| Formula | Space group | Case | Method | Remark | Result | experiment |
|---|---|---|---|---|---|---|
| orthorhombic ScSbS2F2 | #31 | - | optB88-vdW | doubtful | direction-averaged hole mass mh (harmonic mean) 0.979 m0 | - |
| Ag (111)–Sr-ended SrSnO3 (010) (orthorhombic perovskite type) interface | - | - | r2SCAN+rVV10 with HSE06 band edges | - | electron injection barrier 1.03 eV | - |
| tetragonal TaMnRuAl | #99 | - | r2SCAN meta-GGA | - | worst-axis ρ0λ 71.0 ×10⁻¹⁶ Ω m² | - |
| orthorhombic Ba4AgAuO6 | #63 | calculated at 600 K | r2SCAN meta-GGA | - | phononic part of the thermal conductivity 1.5 W/m·K; lattice thermal conductivity κl in the absence of isotopic disorder 1.5 W/m·K; lattice thermal conductivity κL for 100 nm grains 1.2 W/m·K; lattice heat diffusivity 0.67 mm²/s; volumetric heat capacity at constant volume 2.18 MJ/(m³ K); anharmonic phonon linewidth as a percentage of phonon frequency (weighted by heat capacity) 7.9 | - |
| ZnHfN2 | P3m1 | interstitial Cl | r2SCAN, against HSE06's band edges | - | donor ionisation energy (EC − ED) 1.82 eV; distance of the deepest charge transition level from the closer band edge 1.54 eV; acceptor ionization energy 1.54 eV | - |
| Pm-3n V3Si (100) grown on F-43m SiC (100) | - | - | r2SCAN+rVV10 | - | shortest nearest-neighbor distance across the interface 1.91 Å | - |
| Nb5Se4 | I4/m | neutral Se vacancy, Se-rich | r2SCAN meta-GGA | - | formation energy before geometry optimization 3.65 eV; ΔM_net 0.0 μB | - |
| tetragonal Ru2NbAl | #123 | - | r2SCAN meta-GGA | - | mean atoms-in-molecules (AIM) basin volume for Ru 20.1 Å^3; mean atoms-in-molecules (AIM) basin volume for Nb 12.2 Å^3; mean atoms-in-molecules (AIM) basin volume for Al 5.8 Å^3 | - |
| tetragonal Cu2AgZn3 | #123 | - | r2SCAN meta-GGA | - | electric field gradient Vzz at Cu 0.39 ×10²¹ V/m²; EFG asymmetry parameter η at the Cu site 0.00; magnitude of CQ(Cu) 2.05 MHz; highest Cu NQR frequency 1.03 MHz; electric field gradient Vzz at Ag 1.11 ×10²¹ V/m²; EFG asymmetry parameter η at the Ag site 0.00 | - |
| benitoite-type BaSi4O9 | - | V(Ba), under the most favorable growth conditions for the defect | r2SCAN with HSE06 band edges | further charges may be stable | midgap formation energy 1.41 eV | - |
| Sr2CaGeO | P4/mmm | - | r2SCAN meta-GGA | - | L* value 66; color coordinate a* 0.00; CIELAB b* (+ yellow, − blue) -1; C* 1 | - |
| cryolite-type trisodium hexahydroaluminate | - | - | r2SCAN with spin–orbit coupling | - | valence-band spin splitting 0.00 meV; spin-splitting coefficient αVB 0.00 eV Å; conduction-band spin splitting 0.00 meV; conduction band spin splitting parameter αc 0.00 eV Å | - |
| tetragonal BaTaO2N (barium tantalum oxynitride) | #99 | - | r2SCAN meta-GGA | - | effective mass of conduction electrons within the a–b plane 0.37 m0; effective electron mass in the c direction 5.7 m0 | - |
| CaYInBr6 | P-31c | - | r2SCAN+rVV10 | - | electric field gradient Vzz at Ca 0.171 ×10²¹ V/m²; EFG asymmetry parameter η at the Ca site 0.00; magnitude of CQ(Ca) 0.168 MHz; highest Ca NQR frequency 0.036 MHz; electric field gradient Vzz at Y -0.24 ×10²¹ V/m²; EFG asymmetry parameter η at the Y site 0.00 | - |
| Sn3SiO8 | Immm | - | rigid-ion Morse (force field) | - | lowest optical phonon frequency at Γ (imaginary shown as negative) 129.4 cm-1 | - |
| LaMgRh | Pnma | - | r2SCAN meta-GGA | - | mean atoms-in-molecules (AIM) basin volume for La 23.5 Å^3; mean atoms-in-molecules (AIM) basin volume for Mg 8.0 Å^3; mean atoms-in-molecules (AIM) basin volume for Rh 36.1 Å^3 | - |
| triclinic C15H13NO3 | #2 | - | r2SCAN+rVV10 | - | electron band mass 3.70 m0 | - |
| triclinic C14H14IN3O2 | #2 | - | r2SCAN+rVV10 | - | electron effective mass for density of states calculations 3.6 m0; effective DOS Nc (T = 300 K) 1.7e+20 cm⁻³; ΔE to next CB 0.16 eV; effective mass of a hole (m*h) 32 m0; density-of-states mass md* for holes 12 m0; valence band effective density of states Nv at room temperature 1e+21 cm⁻³ | - |
| trigonal CsFe3(SeO3)2F6 | #164 | (11-22) surface plane, terminated by O over half a layer of F, O, half a layer of Se, Fe, half a layer of F, F, O, O, CsFe and O, from the bulk band edges | r2SCAN+U | - | surface electron affinity 5.14 eV | - |
| amorphous Al2O3/HfIn interface | - | - | r2SCAN with HSE06 band edges | a learned potential made the glass; doubtful | hole injection barrier 4.58 eV | - |
| trigonal BaCaAg2As2 | #164 | ε_biax = +1% in the (11-20) plane | r2SCAN meta-GGA | - | lowest optical phonon frequency at Γ (imaginary shown as negative) 43.94 cm-1 | - |
| BaCo2GeP | I4mm | - | r2SCAN meta-GGA | - | total magnetic moment per atom 0.00 μ_B/atom | - |
| cubic LaB6 (lanthanum hexaboride) | #221 | - | HSE06 hybrid DFT | - | bulk modulus B0 183 GPa | bulk modulus = 173 GPa (CaB6 type) |
| NaCdI3 | R-3 | - | MACE-MPA-0 (machine-learned potential) | - | ΔEf -0.98 eV atom⁻¹ | - |